Simulation summary

NaSrSb (P-62m)
functional: GGA-PBE
cell volume: 291.1 Å³
number of atoms in the cell: 9

PtS2 (C2/m)
functional: r2SCAN+D4
cell volume (6 atoms): 114.1 Å³

In4N3P (P-43m, no. 215)
functional: PET-OMAD-S (machine-learned potential)
cell volume: 141.6 Å³
number of formula units Z: 1

Sr2PbTiO6 (P4/mmm, no. 123)
functional: SevenNet-0 (machine-learned potential)
cell volume (10 atoms): 139.2 Å³

MgLaScCd (F-43m, no. 216)
functional: HSE
cell volume (Z = 4): 429.8 Å³

Hf3ZnN (Pm-3m, no. 221)
functional: GGA-PBE
cell volume: 84.90 Å³
number of atoms in the cell: 5

FePd4Zn (P4/mmm)
functional: GGA-PBEsol
remark: not the ground state
cell volume: 83.14 Å³
number of formula units Z: 1

Hf4AuGa (I422, no. 97)
functional: GGA-PBEsol
cell volume (Z = 2): 235.0 Å³